First-principles data

Compound & Space group & Case & Functional & Remark & Result \\
\hline
orthorhombic ordered In$_{0.75}$Al$_{0.125}$Ga$_{0.125}$Sb & Amm2, #38 & - & r²SCAN & - & cell volume per atom 33.6 A^3/atom \\
tetragonal CdIn$_2$GeAs$_4$ & I$\bar{4}$2m, #121 & mobile electrons & r2SCAN + SOC & The undoped crystal's own electrons and holes change the coefficient by 10 μV/K or more up to 10¹⁸ per cm³ at 600 K and up to 10¹⁸ at 900 K, and the second set's often at heavier doping and lower temperature too. Those values hang on the gap, and on giving electrons and holes the same relaxation time. r2SCAN usually makes a gap too narrow. HSE06 gives these bands a gap of 0.44 eV & thermopower at 900 K for a doping level of 1e+18 cm⁻³ -91 μV/K; thermopower at 900 K for a doping level of 1e+19 cm⁻³ -94 μV/K \\
tetragonal MgGa$_2$Al$_2$ & I4/mmm, #139 & - & MACE-MPA-0 (machine-learned potential) & - & lowest zone-centre optic mode frequency (negative when imaginary) 66.35 cm⁻¹ \\
CeCu2Ge2 & I4/mmm & (103) surface, ending in Cu over Ge & r²SCAN & - & electron work function 3.94 eV \\
2H-NbS$_2$ & - & - & PBEsol+DMFT & - & largest persistent d-electron local moment in the paramagnet 0.242 Bohr magnetons; largest instantaneous d-shell magnetic moment 1.691 Bohr magnetons; quasiparticle mass enhancement factor m*/m$_b$ 1.172 \\
In2TeSe & P-6m2 & - & HSE06 + SOC & - & thermopower S (undoped, a direction, 300 K) -815 μV/K; thermopower S (undoped, a direction, 600 K) -432 μV/K; thermopower S (undoped, a direction, 900 K) -300 μV/K; intrinsic Seebeck coefficient along the c axis at 600 K 25 μV/K \\
tetragonal La$_2$Pd$_4$GaSn$_3$ & P$\bar{4}$m2, #115 & - & r²SCAN & - & Re ε$_r$ at 633 nm wavelength -5.9; optical dielectric constant (imaginary part, 633 nm) 13 \\
triclinic ordered GaTe$_{0.5}$Se$_{0.375}$S$_{0.125}$ & P1, #1 & I incorporated on the Se sublattice (site 2 of 3), 1 of 6 replaced & OFR2 & doubtful: it includes the strain energy of another functional's geometry & substitution energy 1.20 eV \\
Cs2SnSe3 & C2/m & - & r2SCAN+rVV10 & - & phonon cutoff frequency 283 cm⁻¹; frequency of the highest longitudinal optical (LO) mode at the Γ point 283 cm⁻¹; arithmetic mean of the phonon frequencies 99 cm⁻¹; Debye temperature from the mean lattice vibrational frequency 190 K; largest frequency gap in the phonon band structure 47 cm⁻¹; phonon zero-point energy E$_{ZP}$ 18.4 meV/atom \\
rhombohedral GaS & R$\bar{3}$m, #166 & Cl incorporated on the S sublattice & r2SCAN+rVV10 with HSE06 band edges & - & zero-phonon line (ZPL) for hole capture at q = -1 1.51 eV; relaxation energy for hole capture in charge state -1 0.67 eV; ⟨ħω⟩ (h⁺ capture, initial q = -1) 20 meV; lower limit of the Huang-Rhys parameter for hole capture at q = -1 33.1; classical activation energy for non-radiative capture of a hole by the defect with charge -1 0.26 eV; E$_{em}$ (radiative h⁺ capture, initial charge -1) 0.84 eV \\
hexagonal Na$_3$Sr$_3$AsSb$_2$ & P$\bar{6}$2m, #189 & under an applied pressure of 3 GPa & r²SCAN & - & cell volume per atom 28.2 A^3/atom \\
tetragonal Sr$_2$CuIn$_7$ & P$\bar{4}$m2, #115 & - & r²SCAN & - & calculated density 6.38 g/cm³ \\
trigonal Mg$_2$In$_2$Se$_5$ & P$\bar{3}$m1, #164 & Zn incorporated on the In sublattice, growth conditions giving the lowest defect formation energy & r2SCAN+rVV10 with HSE06 band edges & - & formation energy with the Fermi level at midgap 0.29 eV \\
rhombohedral Fe$_3$CuSb$_{12}$ & R$\bar{3}$, #148 & - & r²SCAN & - & bulk modulus B 80 GPa \\
orthorhombic Mg$_6$SnBi$_2$ & Immm, #71 & 119Sn Mössbauer resonance & r2SCAN+rVV10 & - & tin isomer shift referenced to SnO$_2$ or CaSnO$_3$ 1.82 mm/s; Mössbauer quadrupole splitting of tin -0.89 mm/s; principal component of the electric field gradient at the tin site 10.3 ×10²¹ V/m²; asymmetry parameter η of the Sn EFG tensor 0.51 \\
hexagonal SrPd$_3$Ga$_2$ & P6/mmm, #191 & - & r²SCAN & - & theoretical band gap E$_g$ 0.00 eV \\
cubic Hf$_{16}$N$_{15}$ & Im$\bar{3}$m, #229 & - & r2SCAN, for the best-conducting or the mean polarisation & above a zero of ε1 at 3.65 eV that is too damped to count & first plasmon energy E$_p$ (best-conducting or mean polarisation) 19.06 eV \\
orthorhombic LaCu$_5$In$_7$ & Imm2, #44 & - & r²SCAN & - & bare intraband plasma frequency ħω_p 4.76 eV; unscreened plasma energy (minimum over polarisation directions) 4.61 eV; lowest volume plasmon energy E$_p$ 12.11 eV; plasmonic figure of merit −ε′/ε″ at 633 nm 0.58; α$_s$ (opaque sample) 31 %; visible light transmittance of a 10 nm film 16 % \\
monoclinic Sr$_2$Pd$_6$As & C2/m, #12 & - & r²SCAN & - & modulus of rigidity 29.8 GPa; modulus of elasticity in tension 81.4 GPa; Poisson's ratio ν 0.37; calculated density 8.58 g/cm³; bulk modulus 101 GPa; elastic anisotropy index Aᵁ 0.57 \\
LaNb3O9 & C2/m & (11-1) surface & r2SCAN+rVV10 & - & surface energy γ 1.17 J/m2 \\
cubic BaSrMgWO$_6$ & F$\bar{4}$3m, #216 & - & r²SCAN & - & modulus of rigidity 87 GPa; modulus of elasticity in tension 217 GPa \\
monoclinic USn$_2$Cl$_8$ & C2/m, #12 & - & HSE06 & - & theoretical band gap E$_g$ 2.92 eV \\
rhombohedral Ti$_2$Se$_3$ & R$\bar{3}$c, #167 & - & HSE06 & doubtful: it includes the strain energy of another functional's geometry & enthalpy of formation -1.28 eV atom⁻¹ \\
orthorhombic ordered Cd$_{0.5}$Zn$_{0.5}$Te$_{0.5}$Se$_{0.5}$ & I2$_1$2$_1$2$_1$, #24 & - & r2SCAN+rVV10 & - & C11 70.2 GPa; C12 45.6 GPa; C13 45.1 GPa; C22 71.0 GPa; C23 45.0 GPa; C33 65.5 GPa \\